First-principles data

Formula & Space group & System & Theory & Remark & Result \\
\hline
ordered CdSe$_{0.25}$S$_{0.75}$ & R3m, rhombohedral & sulfur vacancy, Wyckoff position 3a (0, 0, 0.56) & r2SCAN+rVV10 with HSE06 band edges & further charges may be stable & E(2+/0) - E$_{VBM}$ 0.84 eV; E$_{CBM}$ - E(2+/0) 0.87 eV \\
Cs$_{8}$O$_{3}$I$_{2}$ & C2/m, monoclinic & - & r2SCAN+rVV10 & - & EFG V$_{zz}$ (I) 2.36 ×10²¹ V/m²; asymmetry parameter η of the I EFG tensor 0.46; size of the I NMR quadrupolar coupling C$_{Q}$ 39.3 MHz; highest zero-field quadrupole resonance frequency of the I nuclei 11.4 MHz \\
C$_{18}$H$_{22}$Cl$_{4}$N$_{6}$O$_{4}$Pt & P-1, triclinic & - & r2SCAN+rVV10 & - & effective hole mass m$_{h}$ along the reciprocal axis a* 8.9 mₑ; effective mass of holes at an angle of 15° to [011] 25 mₑ \\
Ac$_{2}$YRb$_{3}$Te$_{6}$ & C2/m, monoclinic & - & r2SCAN+rVV10 & - & 4p-projected electron count per Rb site in the occupied bands 6.0; DOS-weighted average of E − E$_{VBM}$ over occupied Rb 4p states -10.75 eV; 4d-projected electron count per Y site in the occupied bands 1.7; 6d-projected electron count per Ac site in the occupied bands 1.8; 5f-projected electron count per Ac site in the occupied bands 0.4; DOS-weighted average of E − E$_{VBM}$ over occupied Ac 5f states -1.99 eV \\
AlSiCN & P3m1, trigonal & vanadium substituting for silicon, 1/18 substitution & DFT-r2SCAN & - & net spin magnetisation per cell 1 Bohr magnetons; largest single-site spin moment (m$_{max}$) 0.816 Bohr magnetons \\
Au$_{2}$Y & Cmcm, orthorhombic & - & DFT-r2SCAN & - & DOS at E$_{F}$ with SOC 0.52 per eV per atom \\
Sr2GaZrS5 & Cmc2_1 & - & DFT-r2SCAN & - & single-crystal elastic constant C44 24.2 GPa; single-crystal elastic constant C55 42.7 GPa; single-crystal elastic constant C66 33.5 GPa \\
PbTi0.5Hf0.5O3/CaHf0.25Zr0.75O3 heterojunction, pseudomorphic on PbTi0.5Hf0.5O3(001) & - & - & a dielectric-dependent hybrid + SOC & - & VBO (first layer − the second layer) 1.290 eV; computed E$_{g}$(first layer) 3.279 eV; computed E$_{g}$(second layer) 6.223 eV \\
Bi$_{4}$GeSe$_{7}$ & P-3m1, trigonal & - & DFT-HSE06 & - & computed band-gap energy 0.73 eV \\
Au$_{2}$CaSrAs$_{2}$ & P-6m2, hexagonal & - & r2SCAN+rVV10 & - & atomic volume 23.1 Å³/atom \\
Al$_{3}$CuP$_{2}$Se$_{2}$ & P-4m2, tetragonal & carbon substituting for phosphorus & r2SCAN with HSE06 band edges & - & E(0/−) - E$_{VBM}$ 0.18 eV; E$_{CBM}$ - E(0/−) 1.73 eV \\
MgPu2Br6 & C2/m & - & r2SCAN+rVV10 & - & EFG V$_{zz}$ (Mg) 0.24 ×10²¹ V/m²; asymmetry parameter η of the Mg EFG tensor 0.77; size of the Mg NMR quadrupolar coupling C$_{Q}$ 1.17 MHz; highest zero-field quadrupole resonance frequency of the Mg nuclei 0.321 MHz \\